Calculated properties

With r2SCAN+rVV10, we obtain for K₂HgPt(CN)₆·2H₂O in P2₁/c, #14 a hole effective mass along the b axis of 0.42 m0 and a c-axis hole mass mh,c of 4.4 m0.
With r2SCAN+rVV10, we obtain for BaAu2As4 in Fddd an a-axis hole effective mass of 0.13 m0 and a hole effective mass along the b axis of 0.29 m0.
Calculations on Rb2ThI4Cl2 in C2/m with r2SCAN+rVV10 yield a hole effective mass along the b axis of 1.2 m0, a hole eff. mass (3° from [101]) of 2.6 m0 and an effective mass of holes at 22° to the c-axis of 5.5 m0.
Calculations on potassium tetrahydrogallate (KGaH₄) in Pnma, #62 with r2SCAN meta-GGA yield an a-axis hole effective mass of 1.6 m0, a hole effective mass along the b axis of 1.8 m0 and a c-axis hole mass mh,c of 2.2 m0.